According to DFT-r2SCAN, Mn3Pd3Au2 (Cmmm) has a conventional cell volume of 248.0 Å³, a number of atoms in the cell of 16 and a volume per atom of 15.50 Å³.